Computed values

[r2SCAN with HSE06 band edges] monoclinic calcium dialuminate (C2/c), Li atom occupying a Ca lattice site, at the chemical potential limit most favorable to the defect: formation energy with Fermi level in mid gap = 1.44 eV